Computed values

Calculations on Ti4CuO2 in Cmcm with r2SCAN yield a volume of the conventional unit cell (Z = 4) of 335.2 Å³ and a volume per atom of 11.97 Å³. Calculations on Cs3KLi2Sb2 in Pm with PET-MAD-S 1.6 (machine-learned potential) yield a volume of the conventional unit cell of 331.6 Å³ and a number of formula units Z of 1.